r²SCAN predicts that monoclinic CaNiSn [C2/m, no. 12] has a formation energy per atom of -0.49 eV/atom.